First-principles data

compound	symmetry	theory	result
orthorhombic C6 La1 Mn3 Th2	Amm2	PBEsol	shear modulus 85 GPa; Young's modulus of elasticity 218 GPa
orthorhombic Cu2 Pu1	Imma	r2SCAN	shear modulus 29.3 GPa; Young's modulus of elasticity 78.7 GPa; transverse contraction ratio 0.34; ρ 11.6 g/cc; B 80.7 GPa; universal elastic anisotropy index 0.32
monoclinic K2 Nd1 O15 P5	Cc	r2SCAN	shear modulus 27.8 GPa; Young's modulus of elasticity 70.8 GPa; transverse contraction ratio 0.27; ρ 3.16 g/cc; B 51.8 GPa; universal elastic anisotropy index 0.23
monoclinic B13 C4 N13	Cc	r²SCAN+rVV10	shear modulus 103 GPa; Young's modulus of elasticity 249 GPa